compound  space group  method  remark  energy of mixing from TiMoS4 and ZrMoS4 in the Pm structure [meV/atom]
ZrTiMo2S8  Cm  LDA  doubtful: it includes the strain energy of another functional's geometry  6.144